{"formula": "rhombohedral AtO3Tl", "sg": "#160", "xc": "r²SCAN", "electrons per atom (filled shells, O 2p)": 4.9, "band centre from the valence band top (filled shells, O 2p) [eV]": -2.44}
{"formula": "monoclinic SrCm2F8", "sg": "#12", "xc": "HSE", "calculated least direct gap [eV]": 7.08, "calculated band gap with spin-orbit coupling [eV]": 6.11}
{"formula": "tetragonal AlBaInTe4", "sg": "#125", "case": "pair of Al_In and In_Al antisite defects, charge: 0", "xc": "r2SCAN+rVV10", "energy to exchange two nearby atoms [eV]": 0.01}
{"formula": "orthorhombic PRh", "sg": "#63", "xc": "GGA-PBEsol", "phonon-limited resistivity at 300 K [μΩ cm]": 27.2}
{"formula": "tetragonal CuGa2Sc2", "sg": "#127", "case": "neutral scandium-on-gallium antisite defect, 30 atoms per supercell", "xc": "BEEF-vdW", "density of states within about 0.4 eV of the Fermi level [states/eV per atom]": 0.650}
{"formula": "Sr2FeO3S", "sg": "P4/nmm", "xc": "r²SCAN", "plasma frequency [eV]": 2.24, "rms Fermi velocity [×10⁵ m/s]": 5.04, "resistivity times mean free path [×10⁻¹⁶ Ω m²]": 52.6, "lowest plasma frequency [eV]": 0.48, "highest plasma frequency [eV]": 2.72, "resistivity times mean free path along best axis [×10⁻¹⁶ Ω m²]": 35.7}
{"formula": "rhombohedral Li3S8Tb3Zr", "sg": "#166", "xc": "r²SCAN", "electron mass (in the ab plane) [m_e]": 0.52, "electron mass (along c) [m_e]": 1.1}
{"formula": "MnFeSn", "sg": "Pnma", "xc": "r²SCAN", "bulk modulus [GPa]": 63}
{"formula": "Ca/InP(110) contact", "xc": "r2SCAN with HSE06 band edges", "remark": "this method failed a lab check: a barrier's change between two contacts on one III–V crystal; this method failed a lab check: a barrier's change between two nitrides or other such compounds on Si or Ge", "electron barrier [eV]": 0.27, "hole barrier [eV]": 1.07}
{"formula": "triclinic C3H11NO7P2Zn", "sg": "#2", "xc": "r2SCAN+rVV10 and r2SCAN", "strongest infrared line [cm-1]": 2134, "strongest infrared line's intensity [km/mol]": 5555, "total infrared intensity [km/mol]": 19652, "highest polar longitudinal frequency [cm-1]": 3252}
{"formula": "KBa3Ta4O12", "sg": "Im-3m", "xc": "r²SCAN", "least plasma energy over polarisations [eV]": 4.34, "ratio of the second-greatest to the greatest of the three principal plasma energies": 1, "share of sunlight that a flat surface absorbs [%]": 40, "transmittance of daylight through a film 10 nm thick [%]": 96, "plasmonic quality −ε1/ε2 at 633 nm": 2.72, "reflectance at 633 nm [%]": 70}
{"formula": "tetragonal CrH6MgNa2", "sg": "#123", "xc": "r²SCAN", "field gradient Vzz (Na) [×10²¹ V/m²]": 0.01, "field gradient Vzz (Mg) [×10²¹ V/m²]": 0.90, "field gradient's asymmetry (Mg)": 0.00, "quadrupole coupling size (Mg) [MHz]": 4.33, "highest NQR line (Mg) [MHz]": 1.30, "field gradient Vzz (Cr) [×10²¹ V/m²]": -0.56}